According to DFT-r2SCAN, Rh8Ge in I4/mmm (-3% biaxial strain in the (110) plane) has a density of states N(E) averaged over approximately E_F ± 0.2 eV of 1.327 states/eV per atom and an average in-plane stress (tensile positive) of -10.16 GPa. At the DFT-HSE06 level, Hf₃Si₂ in #127 (-1% biaxial strain parallel to (110)) shows a density of states N(E) averaged over approximately E_F ± 0.2 eV of 0.495 states/eV per atom, an elastic strain energy of 3.456 meV atom⁻¹ and an average in-plane stress (tensile positive) of -3.083 GPa. According to DFT-HSE06, CoAgSn₄ in #123 has a density of states N(E) averaged over approximately E_F ± 0.2 eV of 0.462 states/eV per atom. At the optB88-vdW level, NbRu5Si4 in P4/mmm shows a density of states N(E) averaged over approximately E_F ± 0.2 eV of 0.387 states/eV per atom. According to HSEsol, the (100) face of Pt₃Pd₇ in #12 (13.7 Å thin film) has a density of states N(E) averaged over approximately E_F ± 0.2 eV of 1.121 states/eV per atom. According to DFT-HSE06, Cu₂HfP₂ in #164 (pressure: 4 GPa) has a density of states N(E) averaged over approximately E_F ± 0.2 eV of 0.076 states/eV per atom. At the DFT (LDA) level, Sc3Al4Ge2 in P-62m shows a density of states N(E) averaged over approximately E_F ± 0.2 eV of 0.474 states/eV per atom. According to DFT-HSE06, YTaGe in P4/nmm has a density of states N(E) averaged over approximately E_F ± 0.2 eV of 0.807 states/eV per atom, a G_Hill of 54.46 GPa, an E_VRH of 141.0 GPa, a C11 of 162.1 GPa, a C12 of 130.5 GPa and a C13 of 60.57 GPa. At the DFT-PBEsol level, CdLaCuGa₂ in #119 shows a density of states N(E) averaged over approximately E_F ± 0.2 eV of 0.394 states/eV per atom, a G_Hill of 44.02 GPa, an E_VRH of 112.4 GPa, a C11 of 140.2 GPa, a C12 of 44.28 GPa and a C13 of 65.03 GPa. According to WC, HfPtIn5 in P4/mmm has a density of states N(E) averaged over approximately E_F ± 0.2 eV of 0.427 states/eV per atom. At the DFT (LDA) level, NbCo2Cu3Al2 in P3m1 (on the lattice of NbIr2Cu3Al2) shows a density of states N(E) averaged over approximately E_F ± 0.2 eV of 0.787 states/eV per atom. According to HISS, SrAuZn2Ge in I4mm (on the lattice of CaAuZn2Ge) has a density of states N(E) averaged over approximately E_F ± 0.2 eV of 0.249 states/eV per atom. At the optB88-vdW level, ZrNbSb in #139 shows a density of states N(E) averaged over approximately E_F ± 0.2 eV of 0.584 states/eV per atom. At the BLYP level, cadmium(II) selenide in #152 shows a density of states N(E) averaged over approximately E_F ± 0.2 eV of 0.029 states/eV per atom. At the optB88-vdW level, La₂Ru₃CoZn₄ in #115 shows a density of states N(E) averaged over approximately E_F ± 0.2 eV of 1.146 states/eV per atom and a largest atomic spin magnetic moment of 0.913 Bohr magnetons. At the HISS level, Ta2TiWSi4 in Pmm2 shows a density of states N(E) averaged over approximately E_F ± 0.2 eV of 0.293 states/eV per atom. According to DFT-PBEsol, HfPb₂ in #129 has a density of states N(E) averaged over approximately E_F ± 0.2 eV of 0.714 states/eV per atom. According to DFT-HSE06, NiAu₂Zn in #123 has a density of states N(E) averaged over approximately E_F ± 0.2 eV of 0.173 states/eV per atom, a mean Fermi speed of 8.114 10⁵ m/s, a G_Hill of 50.15 GPa, an E_VRH of 135.4 GPa, a C11 of 206.6 GPa and a C12 of 121.8 GPa. At the DFT-PBEsol level, ZnInGe₃ in #8 (remark: doubtful) shows a density of states N(E) averaged over approximately E_F ± 0.2 eV of 0.286 states/eV per atom. At the SCAN level, La₄Ge₂SSe in #65 shows a density of states N(E) averaged over approximately E_F ± 0.2 eV of 0.239 states/eV per atom. According to DFT-PBEsol, NbIrGa₅ in #123 (pressure: 10 GPa) has a density of states N(E) averaged over approximately E_F ± 0.2 eV of 0.447 states/eV per atom. According to DFT (LDA), HfMoGe₄ in #12 has a density of states N(E) averaged over approximately E_F ± 0.2 eV of 0.298 states/eV per atom. At the vdW-DF3-opt2 level, ZrRuNiAl in #216 shows a density of states N(E) averaged over approximately E_F ± 0.2 eV of 0.689 states/eV per atom, a mean Fermi speed of 3.765 10⁵ m/s, a G_Hill of 43.41 GPa, an E_VRH of 120.4 GPa, a C11 of 202.6 GPa and a C12 of 165.3 GPa. According to DFT-HSE06, FeCo4Mn in P3m1 has a density of states N(E) averaged over approximately E_F ± 0.2 eV of 0.369 states/eV per atom, a spin polarisation in the vicinity of the Fermi level of -37.28 % and a largest atomic spin magnetic moment of 3.931 Bohr magnetons. At the DFT-HSE06 level, Cu₃CS₄ in #121 (uniaxial [001] strain of -0.5%) (remark: doubtful: the average over energy may be far from the value at the Fermi level itself, and can even change the other way) shows a density of states N(E) averaged over approximately E_F ± 0.2 eV of 0.559 states/eV per atom. At the DFT-PBEsol level, Nb₅Cr in #65 (-1.2% biaxial strain parallel to (010)) shows a density of states N(E) averaged over approximately E_F ± 0.2 eV of 1.302 states/eV per atom, an elastic strain energy of 1.878 meV atom⁻¹ and an average in-plane stress (tensile positive) of -1.521 GPa. At the DFT-HSE06 level, Au₃AgIn₂ in #156 shows a density of states N(E) averaged over approximately E_F ± 0.2 eV of 0.238 states/eV per atom. According to rev-vdW-DF2, Ba₂Cd₃Ag in #166 has a density of states N(E) averaged over approximately E_F ± 0.2 eV of 0.870 states/eV per atom. According to DFT-HSE06, Sc₂TeS in #160 has a density of states N(E) averaged over approximately E_F ± 0.2 eV of 0.163 states/eV per atom and a mean Fermi speed of 3.387 10⁵ m/s. According to SCAN, Al₃Ga in #221 has a density of states N(E) averaged over approximately E_F ± 0.2 eV of 0.394 states/eV per atom and a mean Fermi speed of 12.61 10⁵ m/s. At the r2SCAN-L level, In3AlN3Sb in Cm shows a density of states N(E) averaged over approximately E_F ± 0.2 eV of 0.047 states/eV per atom. At the DFT-PBEsol level, Ca₂Ti₂As₂OCl₂ in #139 (+0.75% biaxial strain parallel to (001)) shows a density of states N(E) averaged over approximately E_F ± 0.2 eV of 0.501 states/eV per atom, a largest atomic spin magnetic moment of 0.001 Bohr magnetons, an elastic strain energy of 1.336 meV atom⁻¹ and an average in-plane stress (tensile positive) of 1.563 GPa.